When BL ZrGeTe₄ is calculated with r2SCAN+rVV10, the normal stiffness is 40.7 GPa/nm, the in-plane interlayer spring constant per unit area (k∥) is 23.8 GPa/nm and the interlayer gap between outermost atomic planes is 0.617 Å.

When bilayer CdI2 (group 166) is calculated with r2SCAN+rVV10 (remark: this method failed a lab check: normal stiffness), the normal stiffness is 32.9 GPa/nm.